Simulation summary

## Li3Y3SnS8 in R-3m
r²SCAN results
energy above the convex hull: 14 meV/atom
atomization energy per atom: 4.72 eV per atom
calculated density: 3.42 g/cm³
E_form (SOC): -1.782 eV per atom

## CdRbSbBr6 in P312
r²SCAN+rVV10 results
energy above the convex hull: 44 meV/atom
atomization energy per atom: 2.61 eV per atom
calculated density: 4.05 g/cm³
E_form (SOC): -1.065 eV per atom

## VLiNa2S4 in Pmn21
r²SCAN results
energy above the convex hull: 33 meV/atom
atomization energy per atom: 3.75 eV per atom
calculated density: 2.14 g/cm³

## MnCsCl3 in Pm-3m
r²SCAN+U+rVV10 results
energy above the convex hull: 0.0 meV/atom
calculated density: 3.70 g/cm³
lab value: MnCsCl3 (MnCsCl3 I (rhombohedral, 9-layer), R-3m): density 3.48 g/cm³ (immersion)

## Sr4Sn3VO12 in Fmmm
r²SCAN+U results
energy above the convex hull: 54 meV/atom
calculated density: 6.10 g/cm³
E_form (SOC): -2.616 eV per atom

## Ti4CeLaNa2O12 in C2
r²SCAN+U results
energy above the convex hull: 14 meV/atom
calculated density: 5.12 g/cm³

## Sn2Ca2Se5 in Cmc21
r²SCAN+rVV10 results
energy above the convex hull: 96 meV/atom
atomization energy per atom: 3.96 eV per atom
calculated density: 4.85 g/cm³
E_form (SOC): -1.193 eV per atom

## Ta3SeBr6Cl in P3m1
r²SCAN+rVV10 results
energy above the convex hull: 10 meV/atom
atomization energy per atom: 4.56 eV per atom
calculated density: 6.78 g/cm³
E_form (SOC): -1.104 eV per atom

## α-Li3BO3
r²SCAN results
energy above the convex hull: 0.0 meV/atom
atomization energy per atom: 5.20 eV per atom
calculated density: 2.20 g/cm³

## NaBaNdSi3O9 in P212121
r²SCAN results
remark: 4f levels left out
energy above the convex hull: 0.0 meV/atom
calculated density: 4.29 g/cm³

## K3LuP2O8 in P21/m
r²SCAN results
energy above the convex hull: 0.0 meV/atom
atomization energy per atom: 5.40 eV per atom
calculated density: 3.96 g/cm³

## VNaKO3 in C2/c
r²SCAN+U results
energy above the convex hull: 20 meV/atom
calculated density: 3.23 g/cm³

## Cs2InAlCl6 in Fm-3m
r²SCAN+rVV10 results
energy above the convex hull: 48 meV/atom
atomization energy per atom: 3.51 eV per atom
calculated density: 3.45 g/cm³

## TiCdKCl6 in C2/c
r²SCAN+U+rVV10 results
energy above the convex hull: 16 meV/atom
calculated density: 2.75 g/cm³

## Np2PbCs2Se6 in C2/m
r²SCAN+rVV10 results
energy above the convex hull: 0.0 meV/atom
atomization energy per atom: 4.26 eV per atom
calculated density: 5.98 g/cm³

## Sr2CuH2Se4O12 in P-1
r²SCAN+U results
energy above the convex hull: 0.0 meV/atom
calculated density: 4.15 g/cm³

## EuCsBrCl2 in P4/mbm
r²SCAN+rVV10 results
energy above the convex hull: 24 meV/atom
atomization energy per atom: 3.96 eV per atom
calculated density: 4.11 g/cm³

## Sn2PdFeTa2 in I-42d
r²SCAN results
energy above the convex hull: 71 meV/atom
atomization energy per atom: 5.35 eV per atom
calculated density: 11.3 g/cm³
E_form (SOC): -0.145 eV per atom

## PuAgBr6 in C2/m
r²SCAN+rVV10 results
energy above the convex hull: 30 meV/atom
atomization energy per atom: 3.05 eV per atom
calculated density: 5.56 g/cm³
E_form (SOC): -1.064 eV per atom

## TcTlCsBr6 in C2
r²SCAN+rVV10 results
energy above the convex hull: 129 meV/atom
atomization energy per atom: 3.04 eV per atom
calculated density: 4.28 g/cm³
E_form (SOC): -0.941 eV per atom

## PbZnIn2Br6 in R-3
r²SCAN+rVV10 results
energy above the convex hull: 78 meV/atom
atomization energy per atom: 2.74 eV per atom
calculated density: 5.11 g/cm³
E_form (SOC): -0.809 eV per atom

## monoclinic BaCO3
r²SCAN results
energy above the convex hull: 15 meV/atom
atomization energy per atom: 6.07 eV per atom
calculated density: 4.18 g/cm³
lab value: BaCO3 (witherite, Pnma): density 4.3 g/cm³

## V2ZrRaO8 in P-3m1
r²SCAN results
energy above the convex hull: 0.0 meV/atom
atomization energy per atom: 6.34 eV per atom
calculated density: 4.38 g/cm³
E_form (SOC): -3.067 eV per atom

## Sn2Fr3Br7 in I4/mmm
r²SCAN+rVV10 results
energy above the convex hull: 5 meV/atom
calculated density: 4.93 g/cm³
E_form (SOC): -1.436 eV per atom